Calculated properties

We ran PBEsol+DMFT on Pt3NiTe8 (R-3m) and found that its calculated band gap is 0.0 eV.
We ran RS-DDH on HgIn2SnI4 (C2/m) and found that its calculated band gap is 1.7 eV.
We ran rVV10 on Fe2OTeCl2 (Pmmn, No. 59) (at 1 GPa) and found that its calculated band gap is 0.0 eV.
When NdGdOs2P2O2 (P4mm, No. 99) is calculated with HSE06 (remark: 4f levels left out), the calculated band gap is 0.0 eV.
We ran HSE06 on ordered Mg0.5Cd0.5Sb2 (F222, No. 22) and found that its calculated band gap is 1.0 eV.
We ran SCAN on keutschite (AgCu2AsS4) and found that its calculated band gap is 0.3 eV.
When Ca(VO)2(PO4)2 (Fdd2, No. 43) is calculated with HSE06, the calculated band gap is 3.3 eV.
When InGeO3 (P-31m, No. 162) is calculated with r2SCAN, the calculated band gap is 1.9 eV.
We ran DD-r2SCANH with spin-orbit coupling on Y6TeO12 (R-3, No. 148) and found that its calculated band gap is 6.0 eV.
We ran r2SCAN+U on TlBa2Cu2AmO7 (Pmm2, No. 25) and found that its calculated band gap is 0.0 eV.
When γ-trisilicon tetranitride (+5.4% shear strain between [001] and [110]) is calculated with OFR2, the calculated band gap is 2.7 eV. As measured, unstrained Si3N4 (γ, spinel, Fd-3m) has a band gap of 5.05 eV (direct).
When hexagonal mercury monoxide (+2.4% uniaxial strain along [0001], other dimensions held) is calculated with HSE06+D3 (remark: doubtful: two programs disagree under rVV10), the calculated band gap is 2.7 eV. Experiment gives unstrained HgO (Pnma) a band gap of 2.15 eV (300 K).
We ran HSEsol on elemental selenium (Se) (R-3m, No. 166) and found that its calculated band gap is 0.0 eV. As measured, Se (P3121) has a band gap of 1.79 eV.
We ran r2SCAN on Cu2GaBSe4 (I-4, No. 82) and found that its calculated band gap is 1.3 eV.
When AgCNSe (Pnnm, No. 58) (+1.2% biaxial strain in the (010) plane) is calculated with HSE12, the calculated band gap is 3.5 eV.
We ran r2SCANh on PS3F (Pc, No. 7) and found that its calculated band gap is 3.2 eV.
We ran r2SCAN on YScSi (I4/mmm, No. 139) and found that its calculated band gap is 0.0 eV.
When SrCaMgPSb (Cmc21, No. 36) is calculated with HSE06, the calculated band gap is 1.5 eV.
We ran HSE06 on K2PbZr3O8 (R3m, No. 160) and found that its calculated band gap is 4.8 eV.
When barium gallate (BaGa2O4) (P21, No. 4) is calculated with AM05, the calculated band gap is 3.4 eV.
When Tl2CePuS4 (P2/m, No. 10) is calculated with HSE06, the calculated band gap is 2.5 eV.
When C11H9N5O8 (Cc, No. 9) is calculated with HSE06, the calculated band gap is 2.5 eV.
We ran PBEsol on LiPN2 (I-42d) and found that its calculated band gap is 3.6 eV.
We ran HSE06 on Rb2Pu3RuO12 (P2, No. 3) and found that its calculated band gap is 1.9 eV.